Calculated properties

r²SCAN predicts that LiMgPdAl (F-43m) has a unit cell volume (16 atoms) of 243.7 Å³.
r²SCAN+rVV10 gives triclinic C16H10CdN4O4S2 (P-1) a unit cell volume of 808.8 Å³ and a number of atoms in the cell of 74.